First-principles data

formula  space group  functional  cell volume V [Å³]  number of formula units Z  volume per atom [Å³]
Cd12S10TeSe  P1  Stillinger-Weber (force field)  618.2  1  25.76